First-principles data

Calculations on TeBr$_{2}$Cl$_{2}$ in I$\bar{4}$2m with r²SCAN+rVV10 yield a magnetic moment of 0.00 μB/formula unit.
Calculations on Ag$_{2}$Se in C2/m with HSE06 yield a magnetic moment per formula unit of 0.00 μB.
With r²SCAN+rVV10, we obtain for Ta$_{6}$CN$_{2}$ in P312 a magnetic moment of 0.00 μB per formula unit.
Calculations on Sc$_{3}$CoRh$_{2}$ in P4/mmm with r2SCAN yield a net magnetic moment per f.u. of 0.38 Bohr magnetons.
Calculations on Ag$_{12}$Al$_{5}$B in Amm2 with r2SCAN yield a magnetic moment of 0.00 μB/formula unit.
Calculations on YCo$_{3}$B$_{2}$ in P6/mmm with optB86b-vdW yield a total magnetic moment per formula unit of 0.00 μB.
Calculations on HgCdSe$_{2}$ in P$\bar{4}$2$_{1}$m with r²SCAN+rVV10 yield a total spin moment of 0.00 μB per formula unit.
Calculations on MgCo$_{4}$Te$_{2}$Se$_{3}$ in P1 with PBEsol (remark: another spin order may be lower) yield a total magnetic moment of 1.96 μB per formula unit.
With r2SCAN, we obtain for Sr$_{2}$TaP$_{2}$ in P$\bar{4}$2$_{1}$m (remark: the magnetic order is undecided) a total spin moment per formula unit of 0.18 μB.
With r2SCAN, we obtain for CaPd3O4 in Pm-3n a total magnetic moment of 0.00 μB per formula unit.
Calculations on gamma-VH$_{2}$ in Fm$\bar{3}$m with PBEsol yield a total magnetic moment per formula unit of 0.00 μB.
With HSE06, we obtain for Mn2CoZn in F-43m (remark: not the ground state) a total magnetic moment of 10.00 μB per formula unit.
With r2SCAN, we obtain for Sr$_{2}$Fe$_{2}$O$_{5}$ in Pbam a total spin moment per formula unit of 0.00 μB.
Calculations on MnPt$_{7}$Ge$_{2}$ in I4/mmm with r2SCAN yield a magnetic moment per formula unit of 0.00 μB.
Calculations on TaNiIr$_{2}$ in P4/mmm with r2SCAN yield a magnetic moment of 0.70 μB/formula unit.
With r²SCAN+rVV10, we obtain for C$_{12}$H$_{24}$Br$_{8}$Fe$_{3}$N$_{24}$ in P$\bar{3}$ a total magnetic moment of 0.00 μB per formula unit.